PET-OMat-S (machine-learned potential) run on Y4InS3 (I4/mmm) finished: compression modulus = 72 GPa
HSE06 hybrid DFT run on Ra2HfS4 (I4/mmm) finished: computed bandgap = 1.78 eV
r2SCAN meta-GGA run on Cu2AuSi (Pnma) finished: bare plasma frequency ωpl = 4.78 eV, √⟨v_F²⟩ = 5.99 ×10⁵ m/s, resistivity–mean free path product (ρλ) = 14.0 ×10⁻¹⁶ Ω m², minimum plasma frequency = 4.16 eV, max. plasma freq. = 5.41 eV, ρ0λ along the best axis = 12.1 ×10⁻¹⁶ Ω m²
SCAN run on Au5SnSb (P4/mmm) finished: average DOS within approximately ±0.2 eV of the Fermi level = 0.408 states/eV per atom
r2SCAN+rVV10 run on Sb3SeCl7 (Cm), Sb-121 Moessbauer spectrometry finished: mean IS (vs. InSb) = -7.76 mm/s
r2SCAN meta-GGA run on SrSe2O5 (P-1) finished: ΔEf = -1.58 eV per atom
r2SCAN+U shifted to the HSE06 gap run on manganese cordierite Mn2Al4Si5O18 finished: RI (long-wavelength limit) = 1.53, electronic dielectric constant = 2.34, refractive index at 589 nm = 1.54, birefringence Δn at long wavelengths = 0.026, double refraction for 589 nm light = 0.027, reciprocal dispersive power = 71 [measured: refractive index 1.558 (cordierite, single crystal, at 589 nm, greatest principal value)]
r2SCAN meta-GGA run on Al6C3N2 (R-3m) finished: shear modulus of elasticity = 119 GPa, Young's modulus E = 292 GPa
r2SCAN meta-GGA run on Co5CdIn10 (Pm) finished: shear modulus of elasticity = 41 GPa, Young's modulus E = 104 GPa
r2SCAN meta-GGA run on Sr2AuAl7 (P-4m2) finished: CIE L* = 82, CIELAB a* = -1, colour coordinate b* = -1, metric chroma C*ab = 1
r2SCAN meta-GGA run on CoPtB (Fdd2) finished: average net Bader charge per Co atom = 0.31 e, average net Bader charge per Pt atom = -0.31 e, average net Bader charge per B atom = 0.00 e
r2SCAN+rVV10 run on CsRh5Te8 (C2/m) finished: Fermi-level DOS projected onto Rh 4d orbitals (per eV per Rh atom) = 0.33, Fermi-level DOS projected onto Te 5s orbitals (per eV per Te atom) = 0.016, Fermi-level DOS projected onto Te 5p orbitals (per eV per Te atom) = 0.34
HSE06 hybrid DFT run on (001) MgAu2F8 surface (C2/m), top layer AuF4, then Mg, from the bulk band edges finished: surface ionization potential (IP) = 9.26 eV
r2SCAN+rVV10 run on CaAuBi (P63mc) finished: DOS at EF = 0.046 per eV per atom
r2SCAN meta-GGA run on Ba3Ni4Ga4 (I-43m) finished: DOS at EF = 0.73 per eV per atom
r2SCAN+U run on CaMg6VO8 (P4/mmm) finished: m* of holes parallel to the (001) plane = 1.9 m0
r2SCAN meta-GGA run on Sc3Co2 (R-3) finished: ρ = 4.71 g/cm^3, energy relative to competing phases = 117 meV/atom, cohesive energy = 4.43 eV per atom, DOS at the Fermi level = 0.58 per eV per atom
r2SCAN meta-GGA run on (001) MgSe2 surface (Pnnm), top layer MgSe2, then MgSe2 finished: mean of the two principal surface stresses (tension positive) = 0.5 N/m
r2SCAN meta-GGA run on Na2PbRhF8 (P2/m) finished: me* (16° from [001]) = 15 m0, electron eff. mass (16° off the (100) normal) = 25 m0
r2SCAN meta-GGA run on Rb4MgCdPb2 (C2/m) (remark: without LO-TO splitting) finished: highest Γ-point phonon frequency = 269 cm-1
r2SCAN meta-GGA run on CaAu2InAl (P4/nmm) finished: shear modulus of elasticity = 19.8 GPa, Young's modulus E = 54.8 GPa, transverse contraction ratio = 0.39, ρ = 8.78 g/cm^3, modulus of hydrostatic compression = 79.5 GPa
PBEsol+DMFT at 600 K with no U on the anions, paramagnetic, from the conductivity under 0.5 eV run on FeInO3 (Pnma), double counting: following, bands: pbesol, kelvin: 600, wavelength: 633 (remark: as a metal, which may be false) finished: plasma energy ħω_p from σ1(ω) below 0.5 eV in dynamical mean-field theory = 0.40 eV
r2SCAN + spin-orbit coupling run on BaGe2 (Pnma) finished: magnitude of the valence-band spin splitting = 0.00 meV, spin-splitting parameter α of the valence band = 0.00 eV Å, spin splitting ΔCB = 0.00 meV, linear spin-splitting coefficient of the conduction band = 0.00 eV Å
r2SCAN meta-GGA run on LiRh2Ge (Fm-3m) finished: CIE L* = 75, CIELAB a* = 2, colour coordinate b* = -2, metric chroma C*ab = 3